Calculated properties

r2SCAN run on Mg₄SnP₄ (space group P4̄3m, no. 215) finished: net moment = 0.00 μB/formula unit
r2SCAN run on C40 VSi₂ finished: net magnetic moment = 0.2 μB/formula unit
r2SCAN+rVV10 run on KBiF₄ (space group P4/mmm, no. 123) finished: net magnetisation = 0.00 μB per formula unit
r2SCAN+D3(BJ) run on WVMo₂S₈ (space group P6̄m2, no. 187) (remark: another spin order may be lower) finished: total magnetic moment = 0.96 μB per formula unit
r2SCAN+rVV10 run on Sc2GeF8 (space group Cc) finished: magnetic moment = 0.00 μB per formula unit
HSE03 run on Na₂MgMn₃O₈ (space group R3̄m, no. 166) (remark: another spin order may be lower) finished: total magnetic moment = 9.00 μB per formula unit
HSE06 run on MnZnF4 (space group Pnc2) (remark: not the ground state) finished: magnetic moment = 5.00 μB per formula unit
r2SCAN run on NiFeO(AsO₄) (space group Imma, no. 74) finished: total magnetic moment = 0.00 μB/formula unit
PBEsol run on CsMnNiCl₆ (space group P312, no. 149) (remark: another spin order may be lower) finished: total spin moment = 6.00 μB per formula unit
HSE06+D3 run on La3RuI3 (space group P21/m) finished: net moment = 0.00 μB/formula unit
r2SCAN+U run on In₂MoO₅ (space group P2₁/c, no. 14) finished: total spin moment = 0.00 μB/formula unit
SCAN run on Mn₂TeSe (space group P3m1, no. 156) (remark: another spin order may be lower) finished: net magnetic moment = 10.00 μB per formula unit
PBEsol run on Li₆Zn₆V₅SbO₂₄ (space group P1, no. 1) finished: net magnetisation = 0.00 μB per formula unit
r2SCAN run on LaMn₂Si₂C (space group P4/mmm, no. 123) finished: total spin moment = 0.00 μB per formula unit
r2SCAN+U+rVV10 run on CuPd₂Br₆ (space group C2/c, no. 15) finished: net magnetisation = 0.00 μB per formula unit
r2SCAN+U run on NaMn₁₆O₃₂ (space group Pm, no. 6) (remark: the magnetic order is undecided) finished: total spin moment = 13.00 μB per formula unit
r2SCAN run on C15 TaBe₂ finished: magnetic moment = 0.00 μB/formula unit
HSE06+D3 run on CTe₂ (space group Cmce, no. 64) finished: net moment per formula unit = 0.00 μB
r2SCAN+rVV10 run on HgIn₂NbF₆ (space group P3̄, no. 147) finished: total spin moment per formula unit = 0.00 μB
r2SCAN run on CaYBC2 (space group P21/m) finished: net magnetisation = 0.00 μB per formula unit
r2SCAN run on Hf₃TiV₈ (space group Cm, no. 8) finished: net moment per formula unit = 4.07 μB
r2SCAN+rVV10 run on HfSn2 (space group P6/mmm) finished: magnetic moment = 0.00 μB/formula unit
r2SCAN run on MnAg₂Au₅ (space group I4/mmm, no. 139) finished: net magnetic moment per f.u. = 0.00 μB
r2SCAN+rVV10 run on NbS₃-HP (space group P2₁/m, no. 11) finished: net magnetic moment = 0.00 μB per formula unit
r2SCAN+U run on MnZr₂Cl₆ (space group P3̄m1, no. 164) finished: magnetic moment = 0.00 μB per formula unit
r2SCAN run on YCoCuGe₂ (space group I4̄m2, no. 119) finished: net moment = 1.59 μB/formula unit
PBEsol+SOC run on LiGdO2 (space group Pnma) (remark: other calculations of this phase find no net moment) finished: magnetic moment = 6.95 μB/formula unit
r2SCAN run on CaNiAl₂ (space group Cmcm, no. 63) finished: magnetic moment = 0.00 μB per formula unit
r2SCAN run on Cu₆MnTaSe₈ (space group F4̄3m, no. 216) finished: total magnetic moment = 0.00 μB per formula unit
HSE06+D3 run on Ag2GeTe2Se (space group Cmc21) finished: magnetic moment per formula unit = 0.00 μB
r2SCAN+rVV10 run on SrSnGeSe₄ (space group Ama2, no. 40) finished: net magnetic moment = 0.00 μB per formula unit
r2SCAN run on ScInSn (space group I4₁/amd, no. 141) finished: net magnetic moment = 0.00 μB per formula unit